DFT results

amorphous Si66Mg34 oxide by r2SCAN+rVV10 (remark: a learned potential made the glass) → mass per unit volume 2.570 g/cm³, elastic modulus 85.248 GPa, average cation coordination number 4.286, mean bond length 1.778 angstrom, E<sub>form</sub> -2.959 eV atom⁻¹
Sc<sub>4</sub>Ti<sub>3</sub>O<sub>12</sub> (space group P-1) by r2SCAN meta-GGA → crystal density 4.20 g/cm³, cohesive energy per atom 6.98 eV atom⁻¹
Ba<sub>2</sub>LaNbO<sub>6</sub> (space group C2/m) by r2SCAN+rVV10 → crystal density 6.24 g/cm³, formation energy ΔE<sub>cp</sub> relative to the most competing phases -20 meV/atom, cohesive energy per atom 6.61 eV atom⁻¹
BaPF (space group P2<sub>1</sub>/m) by r2SCAN meta-GGA → crystal density 4.16 g/cm³, formation energy ΔE<sub>cp</sub> relative to the most competing phases 105 meV/atom, cohesive energy per atom 4.59 eV atom⁻¹